DFT results

Mg3N2 (No. 206) by r2SCAN → conventional cell volume (80 atoms) 980.0 Å³
CdAs2 (I4122) by r2SCAN → cell volume 304.1 Å³, number of atoms in the cell 12, volume per atom 25.34 Å³
FrLuPo2 (R-3m) by r2SCAN+rVV10 → volume of the conventional unit cell (hexagonal axes, Z = 3) 491.3 Å³, volume per atom 40.94 Å³
Ruddlesden-Popper Ba2ZrS4 by PET-MAD-S 1.6 (machine-learned potential) → unit cell volume (Z = 2) 392.0 Å³, volume per atom 28.00 Å³
La6CuIn3 (Pnnm) by r2SCAN → cell volume 632.2 Å³, number of atoms in the cell 20, volume per atom 31.61 Å³
GaN (No. 194) by r2SCAN+D3(BJ) → volume of the unit cell (Z = 2) 38.37 Å³
TaNbWSi6 (Fmm2) by rSCAN → volume of the conventional unit cell 511.0 Å³, number of formula units Z 4
TiMn2Ga (No. 225) by r2SCAN (remark: doubtful) → volume of the conventional unit cell (Z = 4) 227.9 Å³
Mg3TaN3 (No. 63) by PBEsol → volume of the conventional unit cell (Z = 4) 363.9 Å³
CoNi5Al2 (No. 139) by r2SCAN+rVV10 → volume of the unit cell (Z = 2) 175.5 Å³, volume per atom 10.97 Å³
Hg3Be3Se4Te2 (P3m1) by TM → unit cell volume (12 atoms) 290.2 Å³, volume per atom 24.19 Å³
Mg2Ir5ZnB2 (No. 127) by r2SCAN → unit cell volume (20 atoms) 257.2 Å³
MgCdTe2 (No. 38) by PBEsol → unit-cell volume 538.7 Å³, number of atoms in the cell 16
Mg3IrGa3 (No. 12) by r2SCAN → unit cell volume 518.8 Å³, number of formula units Z 4
RuNbO4 (No. 65) by PET-OMat-S (machine-learned potential) → unit cell volume (12 atoms) 138.5 Å³
SnMoO2F4 (P-421m) by r2SCAN → unit-cell volume 274.4 Å³, number of atoms in the cell 16
BiSc2O2 (No. 139) by r2SCAN+rVV10 → unit-cell volume 169.1 Å³, number of formula units Z 2
Pd3Au (No. 139) by LAK → volume of the conventional unit cell 136.3 Å³, number of atoms in the cell 8
Ti16Ge5N12 (No. 160) by r2SCAN → unit-cell volume (hexagonal axes) 1121 Å³, number of formula units Z 3, volume per atom 11.32 Å³
WSnS4 (No. 187) by LDA → cell volume 113.1 Å³, number of atoms in the cell 6, volume per atom 18.85 Å³
Sc3GaO (No. 221) by BEEF-vdW → volume of the conventional unit cell 83.31 Å³, number of formula units Z 1
CaNiPdGa2 (No. 119) by r2SCAN → volume of the conventional unit cell (Z = 2) 176.0 Å³
Sc4AsPSb2 (No. 123) by HISS → cell volume V 180.0 Å³, number of formula units Z 1
Hf3Tc2Pt (No. 123) by r2SCAN → conventional cell volume 104.8 Å³, number of atoms in the cell 6